Simulation summary

r2SCAN+rVV10 predicts that Rb2Ag2USe4 (space group C2/m) has an effective mass of electrons along the crystallographic b axis of 3.2 mₑ and an a-axis electron effective mass of 25 mₑ.
r²SCAN gives Sr$_3$MgGe$_2$O$_8$ (space group C2/c) an effective electron mass at 25° to the a direction of 0.41 mₑ, an effective mass of electrons along the crystallographic b axis of 0.42 mₑ and a m$_e$* at 9° from [101] of 0.43 mₑ.
r²SCAN gives NbON (space group C2/m) an effective mass of electrons along the crystallographic b axis of 0.75 mₑ, an electron effective mass along a direction 19° from [001] of 3.8 mₑ and a CB effective mass m$_e$* at 19° from the a* direction of 5.7 mₑ.
r2SCAN+rVV10 gives Rb3Sc2Cl9 (space group R-3c) an electron effective mass in the ab plane of 46 mₑ and an effective mass of electrons along the crystallographic c axis of 4.0 mₑ.
r2SCAN+rVV10 predicts that Sr$_3$ScAs$_3$ (space group Pnma) has an effective mass of electrons along the crystallographic b axis of 1.0 mₑ, an effective mass of electrons along the crystallographic c axis of 1.4 mₑ and an a-axis electron effective mass of 1.9 mₑ.
r²SCAN gives K7PbBi2B15O30 (space group R32) an electron effective mass in the ab plane of 2.9 mₑ and an effective mass of electrons along the crystallographic c axis of 3.9 mₑ.
r²SCAN predicts that RbCuBeSe$_2$ (space group Cmme) has an a-axis electron effective mass of 0.49 mₑ, an effective mass of electrons along the crystallographic c axis of 0.49 mₑ and an effective mass of electrons along the crystallographic b axis of 0.59 mₑ.
r2SCAN+rVV10 gives C$_{16}$H$_{14}$N$_2$NiO$_5$ (space group P-1) an effective electron mass at 2° to the a direction of 1.8 mₑ and an electron mass 11° off the ab-plane normal of 23 mₑ.
r²SCAN gives alpha-BP$_3$N$_6$ an effective mass of electrons along the crystallographic b axis of 1.6 mₑ, a CB effective mass m$_e$* at 4° from the a* direction of 3.3 mₑ and an electron effective mass along a direction 4° from [001] of 8.9 mₑ.
r2SCAN+U predicts that Sr6NiRu2O12 (space group C2/m) has an effective mass of electrons along the crystallographic b axis of 18 mₑ and a m$_e$* at 23° from [101] of 48 mₑ.
r²SCAN gives HoIrF7 (space group P21) an effective mass of electrons along the crystallographic b axis of 23 mₑ and an effective electron mass at 21° to the a direction of 41 mₑ.
r2SCAN+rVV10 predicts that C$_8$H$_{20}$N$_{10}$Ni (space group P2$_1$/c) has an electron mass 4° off the ab-plane normal of 21 mₑ.
r²SCAN gives BaNH (space group Cmcm) an effective mass of electrons along the crystallographic b axis of 0.29 mₑ, an a-axis electron effective mass of 0.48 mₑ and an effective mass of electrons along the crystallographic c axis of 0.50 mₑ.
r2SCAN+rVV10 predicts that LiLaIn$_2$Cl$_6$ (space group C2/m) has a CB effective mass m$_e$* at 8° from the a* direction of 0.38 mₑ, an effective mass of electrons along the crystallographic b axis of 0.69 mₑ and an electron effective mass along a direction 8° from [001] of 0.91 mₑ.
r2SCAN+rVV10 gives NaRaPS4 (space group P21/m) an effective mass of electrons along the crystallographic b axis of 0.59 mₑ, a m$_e$* at 19° from [10−1] of 0.69 mₑ and a m$_e$* at 4° from [101] of 3.5 mₑ.
r2SCAN+rVV10 predicts that Rb$_2$CaI$_2$Br$_2$ (space group I4/mmm) has an electron effective mass in the ab plane of 0.36 mₑ and an effective mass of electrons along the crystallographic c axis of 0.42 mₑ.
r²SCAN predicts that La$_2$Cu$_2$O$_5$ (space group Pbam) has an a-axis electron effective mass of 1.1 mₑ, an effective mass of electrons along the crystallographic c axis of 1.8 mₑ and an effective mass of electrons along the crystallographic b axis of 3.1 mₑ.
r2SCAN+U gives TlFeIrO6 (space group P312) an electron effective mass in the ab plane of 1.5 mₑ and an effective mass of electrons along the crystallographic c axis of 2.9 mₑ.
r2SCAN+rVV10 predicts that C$_6$H$_6$Cl$_2$FeN$_2$S$_2$ (space group C2/c) has an effective mass of electrons along the crystallographic b axis of 6.3 mₑ.
r²SCAN predicts that K2AgClF6 (space group P-1) has a m$_e$* at 4° from [110] of 2.4 mₑ, a m$_e$* at 7° from [101] of 5.3 mₑ and a m$_e$* at 8° from [1−1−1] of 17 mₑ.
r2SCAN+rVV10 gives K$_2$IrBr$_4$F$_2$ (space group C2/m) an electron effective mass along a direction 6° from [001] of 11 mₑ and a CB effective mass m$_e$* at 6° from the a* direction of 35 mₑ.
r2SCAN+rVV10 gives K2CeDySe4 (space group P2/m) an electron effective mass along a direction 17° from [001] of 1.9 mₑ and an effective electron mass m*$_e$ (⊥ to that direction) of 1.6 mₑ.
r2SCAN+rVV10 predicts that ordered Cs$_{1.5}$Rb$_{0.5}$AuAs (space group Pm) has an effective mass of electrons along the crystallographic b axis of 0.33 mₑ, a m$_e$* at 6° from [101] of 0.40 mₑ and a m$_e$* at 10° from [10−1] of 0.52 mₑ.
r²SCAN predicts that BiO2 (space group C2/c) has a CB effective mass m$_e$* at 35° from the a* direction of 0.53 mₑ, an effective mass of electrons along the crystallographic b axis of 0.84 mₑ and an electron effective mass along a direction 35° from [001] of 1.5 mₑ.
r2SCAN+U gives Fr2NaMo3F12 (space group R-3m) an electron effective mass in the ab plane of 0.55 mₑ and an effective mass of electrons along the crystallographic c axis of 0.74 mₑ.
r²SCAN predicts that Cs3NaOs2O8 (space group P-3m1) has an electron effective mass in the ab plane of 10 mₑ and an effective mass of electrons along the crystallographic c axis of 5.0 mₑ.
r²SCAN gives KAg2AlF6 (space group R-3) an electron effective mass in the ab plane of 0.56 mₑ and an effective mass of electrons along the crystallographic c axis of 0.60 mₑ.
r2SCAN+rVV10 predicts that SbOF3 (space group Immm) has an a-axis electron effective mass of 0.39 mₑ, an effective mass of electrons along the crystallographic b axis of 0.49 mₑ and an effective mass of electrons along the crystallographic c axis of 0.98 mₑ.
r²SCAN gives Ruddlesden–Popper Gd$_2$Ti$_2$O$_5$S$_2$ an electron effective mass in the ab plane of 0.62 mₑ.
r2SCAN+U gives ZnTi$_2$(PO$_4$)$_3$ (space group R-3c) an effective mass of electrons along the crystallographic c axis of 8.1 mₑ.
r²SCAN predicts that BaYF5 (space group P21/m) has an effective mass of electrons along the crystallographic b axis of 0.67 mₑ, an electron effective mass along a direction 3° from [001] of 0.69 mₑ and a CB effective mass m$_e$* at 3° from the a* direction of 0.70 mₑ.
r²SCAN predicts that Y4Al4O11 (space group Pm) has a m$_e$* at 18° from [10−1] of 1.2 mₑ, a m$_e$* at 16° from [101] of 3.3 mₑ and an effective mass of electrons along the crystallographic b axis of 4.5 mₑ.